Simulation summary

Within r2SCAN, ZrCoNiSi₂ (space group P4/nmm) is found to have a net magnetic moment of 0.00 μB/formula unit.
Within r2SCAN, MgWO₄·H₂O (space group C2/c) is found to have a magnetic moment of 0.00 μB per formula unit.
Within r2SCAN, KSrP (space group Pnma) is found to have a total magnetic moment of 0.00 μB per formula unit.
YNiIn₂ (space group Cmcm) was studied in r2SCAN, where its total magnetic moment per formula unit equals 0.00 μB.
Within r²SCAN+rVV10, RbLaIn₄I₈ (space group Pnnm) is found to have a total magnetic moment of 0.00 μB/formula unit.
Within r²SCAN+rVV10, SrPdFeAl₅ (space group Imm2) is found to have a M_tot per f.u. of 2.23 μB.
YCu₂Er (space group Fm3̄m) was studied in r2SCAN (remark: another spin order may be lower), where its magnetic moment equals 2.91 μB/formula unit.
Within r²SCAN+U, CsNiPdF₅ (space group Imma) is found to have a net moment of 0.00 μB/formula unit.
NdBi₂O₄Cl (space group P4/mmm) was studied in r²SCAN+rVV10 (remark: 4f moments left out), where its magnetic moment per formula unit equals 0.00 μB.
Within r2SCAN, AlSi₃C₄H (space group P3̄m1) is found to have a net moment per formula unit of 0.00 μB.
Eu₂O₂(CO₃) (space group Cmcm) was studied in r2SCAN, where its magnetic moment equals 12.0 μB/formula unit.
β-KSbP₂Se₆ was studied in PBE, where its net moment equals 0.00 μB/formula unit.
NbRuCoAl (space group F4̄3m) was studied in LDA (remark: other calculations of this phase find no net moment), where its net magnetic moment equals 0.65 μB per formula unit.
Ni2MnIn (space group Fm-3m) was studied in vdW-DF3-opt2, where its magnetic moment equals 4.13 μB/formula unit.
VNbO₄ (space group P2₁) was studied in HSE06 (remark: another spin order may be lower), where its total spin moment per formula unit equals 2.00 μB.
Cs₂Te (space group Pnma) was studied in HSE06+D3, where its net moment equals 0.00 μB/formula unit.